Computed values

Cr2Pd9Bi in No. 123 | r2SCAN | V/N: 16 Å³/atom
wurtzite-stannite Ag2HgSnS4 | r2SCAN+rVV10 shifted to the HSE06 gap | calculated absorption onset relative to the band gap: 0.07 eV | energy at which direct absorption first reaches 10 per micrometre: 2.48 eV | direct optical absorption coefficient α at λ = 589 nm: 7.8 per μm | limiting efficiency of a 0.5-micrometre-thick solar cell based on the direct absorption spectrum: 29.6 %
Mg3TiPt4 in No. 123 | r2SCAN | unscreened Drude plasma energy: 5.37 eV | minimum Drude plasma frequency over polarization directions: 4.75 eV | localized surface plasmon resonance quality factor −ε_1/ε_2 at 633 nm: 0.52 | solar-weighted absorptance of an optically thick sample: 33 % | luminous transmittance of a 10 nm thick film: 27 % | mean ε2 over 800–2500 nm (interband only, no Drude term): 44
Sm4N2S3 in C2/m, at 300 K | r2SCAN | wavenumber below which vibrational modes carry 50% of the heat current: 56 1/cm | wavenumber below which vibrational modes carry 90% of the heat current: 117 1/cm
CuS2O7 in No. 2 | r2SCAN | shear modulus of elasticity: 18.6 GPa | Young's modulus: 48.1 GPa | negative ratio of transverse to axial strain: 0.29 | volumetric mass density: 2.91 g cm⁻³ | hydrostatic bulk modulus: 34.7 GPa | universal anisotropy: 2.1
ZnNiO(AsO4) in No. 62 | r2SCAN+U | effective mass of holes in the a direction: 1.3 m0 | hole effective mass along c: 1.5 m0 | effective mass of holes in the b direction: 1.6 m0
BaCaGe3 in Cmcm | r2SCAN | V/N: 27 Å³/atom
Fm-3m RbBr(110) on F-43m InP(110) | r2SCAN+rVV10 with HSE06 band edges | valence band discontinuity ΔE_v (positive if higher in the film): -2.26 eV | conduction band discontinuity ΔE_c (positive if higher in the film): 1.72 eV
Ir4SnSb3 (001) surface in No. 25 | r2SCAN | surface energy γ: 1.1 J/m²
amorphous Si76H18C6 at 2.363 g/cm³ | r2SCAN+rVV10 (remark: a learned potential made the glass; the alloy has partly unmixed) | minimum thermal conductivity κ_min at room temperature from the Cahill model: 1.2 W/mK | high-temperature k_min from the Cahill model: 1.4 W/mK | v_L: 7.63 km/s | transverse speed of sound: 4.27 km/s
Y2Rh2Si in No. 15 | r2SCAN | V_zz at the Y nucleus: 7.39 ×10²¹ V/m² | EFG asymmetry (Y): 0.91 | V_zz at the Rh nucleus: 14.1 ×10²¹ V/m² | EFG asymmetry (Rh): 0.92 | V_zz at the Si nucleus: -2.61 ×10²¹ V/m² | EFG asymmetry (Si): 0.04
Ca2Pd6B in No. 123 | r2SCAN | abs(C_Q) for B: 0.283 MHz | max. NQR freq. (B): 0.141 MHz
SnMoS4 in No. 6 | rVV10 (remark: without LO-TO splitting) | highest Γ-point phonon frequency: 359 1/cm
CoMnN in P4/mmm | r2SCAN | calculated E_gap: 0.0 eV
Rb2UOS3 in Immm | r2SCAN+rVV10 | n(O 2p) per atom summed over filled states: 4.4 | centre of gravity of the occupied O 2p states with respect to the top of the valence band: -3.80 eV | n(S 3p) per atom summed over filled states: 4.6 | centre of gravity of the occupied S 3p states with respect to the top of the valence band: -1.34 eV
CaRu2P2 in No. 139, hole transport | r2SCAN+SOC (remark: The undoped crystal's own electrons and holes change the coefficient by 10 μV/K or more up to 10²¹ per cm³ at 300 K, up to 10²¹ at 600 K and up to 10²¹ at 900 K, and the second set's often at heavier doping and lower temperature too. Those values, of which some even have their sign reversed, hang on the overlap, and on giving electrons and holes the same relaxation time. r2SCAN can close a real gap. HSE06 gives these bands no gap) | thermopower S with 1e+18 carriers/cm³ at room temperature: -1 uV/K | thermopower S with 1e+19 carriers/cm³ at room temperature: -1 uV/K | thermopower S with 1e+20 carriers/cm³ at room temperature: -1 uV/K | thermopower S with 1e+21 carriers/cm³ at room temperature: -1 uV/K
CuAl(001) (C2/m)/CsO(011) (Immm) contact | r2SCAN+rVV10 with HSE06 band edges (remark: this method failed a lab check: a barrier's change between two metals on one substrate) | electron barrier height: 2.48 eV | hole barrier height: 0.75 eV
Na2InPaTe4 in No. 10 | r2SCAN+rVV10 | n(Te 5s) per atom summed over filled states: 1.7 | tellurium 5s band centre (filled states only, Fermi level at zero): -11.15 eV | n(Te 5p) per atom summed over filled states: 4.5 | tellurium 5p band centre (filled states only, Fermi level at zero): -2.68 eV
KCu2SbSe4 in No. 121 | BEEF-vdW | heat of formation: -0.3 eV per atom
CaHfGeO5 in No. 15, hole transport | HSE06+SOC | max. power factor/τ (T = 300 K): 27 ×10¹⁰ W/(m K² s) | max. power factor/τ (T = 600 K): 40 ×10¹⁰ W/(m K² s) | max. power factor/τ (T = 900 K): 43 ×10¹⁰ W/(m K² s)
Ca3Mn deposited on a-HfSiO4 | r2SCAN (remark: a learned potential made the glass) | vacuum work function of the electrode cleaved from the insulator: 2.73 eV
LiTaFeSn in No. 216 | PBEsol | heat of formation: -0.2 eV per atom
BaScPd2 in P4/mmm | r2SCAN | Im ε_inter at ħω = 0.5 eV: 30 | Im ε_inter at ħω = 0.75 eV: 24 | Im ε_inter at ħω = 1 eV: 24 | Im ε_inter at ħω = 1.25 eV: 23 | Im ε_inter at ħω = 1.5 eV: 23 | Im ε_inter at ħω = 2 eV: 13
monolayer WSSe (S side down)/Pd(111) | r2SCAN+rVV10 | unrelaxed work of separation W_sep: 1.27 J/m² | vertical distance between the monolayer and the surface: 2.27 Å | WF of the contact: 5.29 eV | vacuum level shift on adding the 2D layer: -1.08 eV